Simulation summary

monoclinic Br2CdClK in P21/m by r2SCAN+rVV10 => electron effective mass along the b axis 0.33 m_e, electron effective mass along an axis tilted 14 degrees from [10−1] 0.43 m_e, electron effective mass along an axis tilted 12 degrees from [101] 0.51 m_e
monoclinic Sc6SiSn2Te3 in C2/m by DFT-r2SCAN => V/N 24.9 Å3/atom
RbBe2P3O10 in C2/c, interstitial Be, in the growth that favours it most by r2SCAN with HSE06 band edges => defect formation energy at the valence band maximum (q = +2) -3.71 eV, defect formation energy at the valence band maximum (q = 0) 3.78 eV, defect formation energy at the valence band maximum (q = -1) 10.17 eV, defect formation energy at the valence band maximum (q = -3) 21.68 eV, defect formation energy at the valence band maximum (q = -4) 29.45 eV
orthorhombic sodium fluoroborate(010) slab, terminated by 2 F over NaB, from the bulk band edges by DFT-HSE06 => surface EA 0.57 eV
C15H13N3O2 in Pc by r2SCAN+rVV10 => mean Bader atomic volume of carbon 11.0 Å^3, mean Bader atomic volume of hydrogen 6.2 Å^3, mean Bader atomic volume of oxygen 16.3 Å^3, mean Bader atomic volume of nitrogen 11.7 Å^3
rhombohedral Ca3CuNi8 in R-3m by DFT-r2SCAN => shear modulus G 50.8 GPa, modulus of elasticity 132 GPa, Poisson's coefficient ν 0.30, mass per unit volume 6.30 g/cm^3, hydrostatic bulk modulus 110 GPa, universal anisotropy factor AU 0.19
orthorhombic Ag2BaS4Zr in I222, hole carriers by HSE06+SOC => Seebeck coefficient S at T = 600 K and doping concentration 1e+18 cm⁻³ 469 μV/K, Seebeck coefficient S at T = 600 K and doping concentration 1e+19 cm⁻³ 275 μV/K, Seebeck coefficient S at T = 600 K and doping concentration 1e+20 cm⁻³ 108 μV/K
C2/m CuAl(001) on Fm-3m MnO(100) by r2SCAN+rVV10 (remark: this method failed a lab check: work of separation) => interfacial work of separation 1.43 J/m2
La3MnSi2 in Pnma by DFT-r2SCAN => Mn atomic magnetic moment μ(Mn) 3.63 μ_B
tetragonal Au6InMg in I4/mmm by DFT-r2SCAN => L* (CIELAB colour) 88, CIELAB red-green coordinate a* -3, b* (CIELAB color) 16, C*ab 16
tetragonal GaMnSn in I4/mmm by DFT-r2SCAN => vibrational contribution to the free energy at 50 K 24 meV/atom, vibrational contribution to the free energy at 100 K 20 meV/atom, vibrational contribution to the free energy at 200 K -3 meV/atom, vibrational contribution to the free energy at 298 K -38 meV/atom, vibrational contribution to the free energy at 600 K -186 meV/atom, vibrational contribution to the free energy at 1000 K -443 meV/atom
tetragonal Cu2EuSb2 in P4/nmm by DFT-r2SCAN => Fermi-level density of states 0.41 per eV per atom